DFT results

Crystal; Symmetry; Functional; Valence-band separation E_v1 − E_v2 within the VBM spin channel [eV]
ZnFeO(BO₃); Pmc2₁; r2SCAN+U; 0.00